Calculated properties

CaCu5-type LaCu5 (space group P6/mmm) by AM05 => unit-cell volume 89.93 Å³, number of formula units Z 1, volume per atom 14.99 Å³
K4HClBr2 (space group P2/m, monoclinic) by DFT-PBEsol => unit-cell volume (Z = 1) 249.6 Å³, volume per atom 31.20 Å³
V4Si2O11 (space group P1, triclinic) by PBE+U => unit-cell volume (Z = 1) 181.4 Å³
ZrRu2Si3 (space group I4/mmm, tetragonal) by DFT-PBEsol => conventional cell volume (24 atoms) 379.8 Å³
InAl5P6 (space group Pmm2) by PET-MAD-S 1.6 (machine-learned potential) => unit-cell volume (Z = 1) 255.7 Å³
wurtzite MgSe (space group P63mc) by PET-MAD-S 1.6+D3(BJ) (machine-learned potential) => cell volume V 103.7 Å³, number of atoms in the cell 4, volume per atom 25.94 Å³
Ni4FePt3 (space group I4/mmm, tetragonal) by DFT-r2SCAN => cell volume V (Z = 2) 203.9 Å³, volume per atom 12.74 Å³
PtNi3Al4 (space group Cmmm, orthorhombic) by SevenNet-l3i5 (machine-learned potential) (remark: doubtful: it relaxed to a cell whose proportions differ from the given one's by over 8%) => conventional cell volume (Z = 2) 204.7 Å³, volume per atom 12.80 Å³
C2H6N4S2 (space group P2_1/c, monoclinic) by HSE06+D3 => conventional cell volume 299.4 Å³, number of formula units Z 2
Na4CdP2 (space group Cc, monoclinic) by DFT-r2SCAN => conventional cell volume (28 atoms) 593.3 Å³
RhTe2 (space group Pa-3, cubic) by r²SCAN+rVV10 => cell volume V (12 atoms) 270.8 Å³
C8H6O4S2W (space group P-1, triclinic) by r²SCAN+rVV10 => unit cell volume 546.0 Å³, number of atoms in the cell 42
rock-salt LiBr by DFT-PBEsol => unit cell volume 158.4 Å³, number of formula units Z 4
Ag3CuRh2O6 (space group C2/m, monoclinic) by DFT-r2SCAN => cell volume (Z = 2) 298.1 Å³
TaSbO5 (space group Pmma, orthorhombic) by vdW-DF-cx => volume of the unit cell 198.8 Å³, number of formula units Z 2
CO2 (space group R32, rhombohedral) by PBEsol+D3(BJ) => cell volume (hexagonal axes, Z = 9) 246.8 Å³, volume per atom 9.140 Å³